Simulation summary

Cd2MgTe3 (#44) was studied in Boltzmann equation in r²SCAN+rVV10, where its off-diagonal share of the lattice thermal conductivity at 300 K from r2SCAN Boltzmann transport equals 1.55 %, its ratio of maximum to minimum directional lattice thermal conductivity at 300 K from the Boltzmann transport equation with the r2SCAN functional equals 1.20, its lowest principal lattice thermal conductivity at 300 K from the phonon Boltzmann equation with r2SCAN force constants equals 3.83 W m⁻¹ K⁻¹, its mean relative spectral width of the phonon modes at 300 K from Boltzmann transport theory at the r²SCAN level equals 1.80 % and its r²SCAN+rVV10 κl,avg at T = 300 K equals 4.2 W m⁻¹ K⁻¹.
antiperovskite BiCa3N was studied in Boltzmann equation in r²SCAN, where its off-diagonal share of the lattice thermal conductivity at 300 K from r2SCAN Boltzmann transport equals 5.38 %, its ratio of maximum to minimum directional lattice thermal conductivity at 300 K from the Boltzmann transport equation with the r2SCAN functional equals 1.00, its lowest principal lattice thermal conductivity at 300 K from the phonon Boltzmann equation with r2SCAN force constants equals 5.12 W m⁻¹ K⁻¹, its mean relative spectral width of the phonon modes at 300 K from Boltzmann transport theory at the r²SCAN level equals 2.06 % and its r2SCAN BTE lattice thermal conductivity at 300 K, averaged over x, y and z equals 5.12 W m⁻¹ K⁻¹.
barium aluminum borate difluoride (#190) was studied in Boltzmann equation in r²SCAN, where its off-diagonal share of the lattice thermal conductivity at 300 K from r2SCAN Boltzmann transport equals 7.18 %, its ratio of maximum to minimum directional lattice thermal conductivity at 300 K from the Boltzmann transport equation with the r2SCAN functional equals 1.16, its lowest principal lattice thermal conductivity at 300 K from the phonon Boltzmann equation with r2SCAN force constants equals 2.74 W m⁻¹ K⁻¹, its mean relative spectral width of the phonon modes at 300 K from Boltzmann transport theory at the r²SCAN level equals 2.22 % and its lattice thermal conductivity (κxx + κyy + κzz)/3 at 300 K in r2SCAN equals 3.02 W m⁻¹ K⁻¹.
Within Boltzmann equation in r²SCAN+rVV10, stannite CdCu2SiTe4 is found to have an off-diagonal share of the lattice thermal conductivity at 300 K from r2SCAN Boltzmann transport of 1.94 %, a ratio of maximum to minimum directional lattice thermal conductivity at 300 K from the Boltzmann transport equation with the r2SCAN functional of 1.27, a lowest principal lattice thermal conductivity at 300 K from the phonon Boltzmann equation with r2SCAN force constants of 4.26 W m⁻¹ K⁻¹, a mean relative spectral width of the phonon modes at 300 K from Boltzmann transport theory at the r²SCAN level of 1.56 % and a r2SCAN BTE lattice thermal conductivity at 300 K, averaged over x, y and z of 5.02 W m⁻¹ K⁻¹.